Computed values

r2SCAN (on a learned potential's structures, which DFT didn't relax again where its forces were small, with any size correction from that potential's own relaxations) run on SrNdAlO4 in Cmcm, ion: H, by: interstitial, directions: 3 finished: 3D percolation barrier for interstitial H migration = 1.16 eV